{"compound": "C₂₀H₂₈Cl₂CoN₈O₁₂", "space_group": "P1̄", "method": "r2SCAN+rVV10", "electron density-of-states effective mass [m_e]": 10, "electron effective density of states (Nc) at 300 K [cm^-3]": 8e+20, "gap to the next-higher conduction band in the same spin channel [eV]": 0.60, "absolute energy difference between the majority- and minority-spin conduction band edges [eV]": 0.60, "density-of-states mass m_d* for holes [m_e]": 17, "effective DOS N_v (T = 300 K) [cm^-3]": 1.8e+21}
{"compound": "LiEuP₄O₁₂", "space_group": "C2/c", "method": "r2SCAN meta-GGA", "electron density-of-states effective mass [m_e]": 24, "electron effective density of states (Nc) at 300 K [cm^-3]": 3e+21, "gap to the next-higher conduction band in the same spin channel [eV]": 0.00, "absolute energy difference between the majority- and minority-spin conduction band edges [eV]": 3.77, "hole effective mass m_h* [m_e]": 33, "density-of-states mass m_d* for holes [m_e]": 11}
{"compound": "TlGe3TaO9", "space_group": "P-6c2", "method": "r2SCAN meta-GGA", "electron density-of-states effective mass [m_e]": 2.6, "electron effective density of states (Nc) at 300 K [cm^-3]": 1e+20, "energy separation to the next conduction band [eV]": 0.04, "hole effective mass m_h* [m_e]": 4.7, "density-of-states mass m_d* for holes [m_e]": 7.2, "effective DOS N_v (T = 300 K) [cm^-3]": 4.9e+20}
{"compound": "C₈H₅ClO₃", "space_group": "P2₁/c", "method": "r2SCAN+rVV10", "electron density-of-states effective mass [m_e]": 12, "electron effective density of states (Nc) at 300 K [cm^-3]": 9.8e+20, "energy separation to the next conduction band [eV]": 0.00, "hole effective mass m_h* [m_e]": 9.5, "density-of-states mass m_d* for holes [m_e]": 10, "effective DOS N_v (T = 300 K) [cm^-3]": 8e+20}
{"compound": "Ag₃Sc₃ZrS₈", "space_group": "R3̄m", "method": "r2SCAN meta-GGA", "electron density-of-states effective mass [m_e]": 2.0, "electron effective density of states (Nc) at 300 K [cm^-3]": 7e+19, "energy separation to the next conduction band [eV]": 0.00, "hole effective mass m_h* [m_e]": 0.74, "density-of-states mass m_d* for holes [m_e]": 4.1, "effective DOS N_v (T = 300 K) [cm^-3]": 2.1e+20}
{"compound": "Co₃Cr(PO₄)₄", "space_group": "Pm", "method": "r2SCAN+U", "electron density-of-states effective mass [m_e]": 11, "electron effective density of states (Nc) at 300 K [cm^-3]": 9e+20, "gap to the next-higher conduction band in the same spin channel [eV]": 0.00, "absolute energy difference between the majority- and minority-spin conduction band edges [eV]": 0.06, "hole effective mass m_h* [m_e]": 5.5, "density-of-states mass m_d* for holes [m_e]": 5.7}
{"compound": "Rb₄Ca₃H₁₀", "space_group": "I4/mmm", "method": "r2SCAN meta-GGA", "electron density-of-states effective mass [m_e]": 2.4, "electron effective density of states (Nc) at 300 K [cm^-3]": 9.5e+19, "energy separation to the next conduction band [eV]": 0.38, "hole effective mass m_h* [m_e]": 4.4, "density-of-states mass m_d* for holes [m_e]": 7.3, "effective DOS N_v (T = 300 K) [cm^-3]": 4.9e+20}
{"compound": "NH₄OCN", "space_group": "P4/nmm", "method": "r2SCAN+rVV10", "electron density-of-states effective mass [m_e]": 0.60, "electron effective density of states (Nc) at 300 K [cm^-3]": 1.2e+19, "energy separation to the next conduction band [eV]": 2.30, "hole effective mass m_h* [m_e]": 5.4, "density-of-states mass m_d* for holes [m_e]": 7.9, "effective DOS N_v (T = 300 K) [cm^-3]": 5.6e+20}
{"compound": "MgIn₂Se₄", "space_group": "R3̄m", "method": "r2SCAN+rVV10", "electron density-of-states effective mass [m_e]": 0.14, "electron effective density of states (Nc) at 300 K [cm^-3]": 1.3e+18, "energy separation to the next conduction band [eV]": 1.08, "hole effective mass m_h* [m_e]": 2.4, "density-of-states mass m_d* for holes [m_e]": 7.8, "effective DOS N_v (T = 300 K) [cm^-3]": 5.5e+20}
{"compound": "AgRu(SO₄)₂", "space_group": "C2/m", "method": "r2SCAN meta-GGA", "electron density-of-states effective mass [m_e]": 22, "electron effective density of states (Nc) at 300 K [cm^-3]": 2.6e+21, "gap to the next-higher conduction band in the same spin channel [eV]": 1.21, "hole effective mass m_h* [m_e]": 9.1, "density-of-states mass m_d* for holes [m_e]": 6.6, "effective DOS N_v (T = 300 K) [cm^-3]": 4.3e+20}
{"compound": "CaInCr₂O₈", "space_group": "I4̄m2", "method": "r2SCAN+U", "electron density-of-states effective mass [m_e]": 2.2, "electron effective density of states (Nc) at 300 K [cm^-3]": 8.2e+19, "gap to the next-higher conduction band in the same spin channel [eV]": 0.11, "hole effective mass m_h* [m_e]": 10, "density-of-states mass m_d* for holes [m_e]": 10, "effective DOS N_v (T = 300 K) [cm^-3]": 8e+20}
{"compound": "NH4MnCl3", "space_group": "P21/c", "method": "r2SCAN+U+rVV10", "electron density-of-states effective mass [m_e]": 8.1, "electron effective density of states (Nc) at 300 K [cm^-3]": 5.8e+20, "gap to the next-higher conduction band in the same spin channel [eV]": 0.00, "absolute energy difference between the majority- and minority-spin conduction band edges [eV]": 0.01, "hole effective mass m_h* [m_e]": 4.5, "density-of-states mass m_d* for holes [m_e]": 4.6}